Simulation summary

r2SCAN predicts that tetragonal MnCo₂Ru in P4/mmm, tetragonal has a free-carrier plasma frequency of 4.00 eV, a √⟨v_F²⟩ of 3.40 ×10⁵ m/s, a ρλ of 12.1 ×10⁻¹⁶ Ω m², a lowest plasma frequency ωp of 3.90 eV, a largest principal value of ωp of 4.19 eV and a figure of merit ρλ along the optimal transport axis of 10.9 ×10⁻¹⁶ Ω m².
r2SCAN gives tetragonal LaRu₄Ge₆ in I-42m, tetragonal a free-carrier plasma frequency of 1.92 eV, a √⟨v_F²⟩ of 2.35 ×10⁵ m/s, a ρλ of 31.7 ×10⁻¹⁶ Ω m², a lowest plasma frequency ωp of 1.89 eV, a largest principal value of ωp of 1.98 eV and a figure of merit ρλ along the optimal transport axis of 29.7 ×10⁻¹⁶ Ω m².
r2SCAN gives orthorhombic Ca₄AgInN₂ in Amm2, orthorhombic a free-carrier plasma frequency of 2.27 eV, a √⟨v_F²⟩ of 4.20 ×10⁵ m/s, a ρλ of 48.1 ×10⁻¹⁶ Ω m², a lowest plasma frequency ωp of 0.74 eV, a largest principal value of ωp of 3.16 eV and a figure of merit ρλ along the optimal transport axis of 28.7 ×10⁻¹⁶ Ω m².
r2SCAN gives MnRu3 in Pmmn a free-carrier plasma frequency of 3.43 eV, a √⟨v_F²⟩ of 2.80 ×10⁵ m/s, a ρλ of 12.8 ×10⁻¹⁶ Ω m², a lowest plasma frequency ωp of 2.37 eV, a largest principal value of ωp of 4.32 eV and a figure of merit ρλ along the optimal transport axis of 7.95 ×10⁻¹⁶ Ω m².